First-principles data

[r²SCAN] Sc3Ti4WN8 (R-3m): N(EF) = 0.37 per eV per atom